First-principles data

Compound & Space group & Case & Theory & Result \\
\hline
Zr4BN2 & Cmcm & - & DFT (r2SCAN) & absorption cross section per unit volume of a small sphere in water from 400 to 700 nm 17 μm²/μm³; absorption cross section per unit volume of a small sphere in water from 700 to 1350 nm 5.2 μm²/μm³ \\
W3Te2Se4 & P-6m2 & - & r2SCAN+rVV10 and r2SCAN & vibrational frequency with the highest IR intensity 202 1/cm; integrated molar absorption coefficient of the strongest IR band 129 km/mol; total IR intensity 187 km/mol; highest polar longitudinal optical phonon frequency 302 1/cm \\
aluminum tin selenide Al4SnSe7 & Pc & Al_i & hybrid DFT (HSE06) & ε(3+/2+) − Ev 0.90 eV; Ec − ε(3+/2+) 2.31 eV; ε(2+/+) − Ev 1.00 eV; Ec − ε(2+/+) 2.21 eV; ε(+/−) − Ev 2.55 eV; Ec − ε(+/−) 0.66 eV \\
La-Fe-Cu-Al compound LaFeCuAl5 & Imm2 & - & DFT (r2SCAN) & total magnetic moment per atom 0.00 Bohr magnetons per atom \\